DFT results

Al2 Rh3 Zn1 (space group P4/mmm), (0 0 1)-oriented surface / the study of adsorption in HSE06 (starting from r²SCAN's structures) / adsorption energy of H by HSE06: -0.60 eV / adsorption energy of CO by HSE06: -2.106 eV / adsorption energy of H less that of CO by HSE06: 1.50 eV